formula & space group & method & result \\
\hline
Zn2Ga3Al4 & C2/m & r2SCAN & zinc 3d density of states at the Fermi energy per eV per zinc atom 0.014; gallium 4s density of states at the Fermi energy per eV per gallium atom 0.11; gallium 4p density of states at the Fermi energy per eV per gallium atom 0.26; aluminum 3p density of states at the Fermi energy per eV per aluminum atom 0.24 \\
Sn2SbSe & P4/mmm & r²SCAN+rVV10 & tin 5s density of states at the Fermi energy per eV per tin atom 0.14; tin 5p density of states at the Fermi energy per eV per tin atom 0.26; antimony 5s density of states at the Fermi energy per eV per antimony atom 0.043; antimony 5p density of states at the Fermi energy per eV per antimony atom 0.49; selenium 4p density of states at the Fermi energy per eV per selenium atom 0.18 \\
Y5Co2 & C2/c & r2SCAN & yttrium 4d density of states at the Fermi energy per eV per yttrium atom 0.93; cobalt 3d density of states at the Fermi energy per eV per cobalt atom 0.43 \\
PdCd2Ga & P63/mmc & r2SCAN & palladium 4d density of states at the Fermi energy per eV per palladium atom 0.12; cadmium 4d density of states at the Fermi energy per eV per cadmium atom 0.007; gallium 4s density of states at the Fermi energy per eV per gallium atom 0.062; gallium 4p density of states at the Fermi energy per eV per gallium atom 0.47 \\